{"compound": "C8H24As6BiN2RbS12", "space_group": "R-3, #148", "method": "r2SCAN+rVV10", "distance to the next valence band [eV]": 0.21}
{"compound": "BaSc2Si3O10", "space_group": "P21/m", "method": "r2SCAN meta-GGA", "distance to the next valence band [eV]": 0.00}
{"compound": "As2SeS2", "space_group": "R-3m, #166", "method": "r2SCAN+rVV10", "distance to the next valence band [eV]": 0.28}
{"compound": "strontium lead sulfide SrPb5S6", "space_group": "C2/m, #12", "method": "r2SCAN+rVV10", "distance to the next valence band [eV]": 0.31}
{"compound": "Ba3As2O6", "space_group": "P-1, #2", "method": "r2SCAN meta-GGA", "distance to the next valence band [eV]": 0.06}
{"compound": "Ag4SiS4", "space_group": "C2", "method": "r2SCAN meta-GGA", "distance to the next valence band [eV]": 0.41}
{"compound": "Li3RhH6", "space_group": "Pnma", "method": "r2SCAN meta-GGA", "distance to the next valence band [eV]": 0.00}
{"compound": "C17H18N2O", "space_group": "P-1, #2", "method": "r2SCAN+rVV10", "distance to the next valence band [eV]": 0.04}
{"compound": "Na3ReO4(OH)2", "space_group": "P2_1/m, #11", "method": "r2SCAN meta-GGA", "distance to the next valence band [eV]": 0.00}
{"compound": "potassium thallium thorium sulfide K3TlTh2S6", "space_group": "C2/m, #12", "method": "r2SCAN+rVV10", "distance to the next valence band [eV]": 0.71}
{"compound": "cesium yttrium cadmium chloride CsYCdCl6", "space_group": "P312, #149", "method": "r2SCAN+rVV10", "distance to the next valence band [eV]": 0.00}
{"compound": "LaMg2H7", "space_group": "P41212", "method": "r2SCAN meta-GGA", "distance to the next valence band [eV]": 0.00}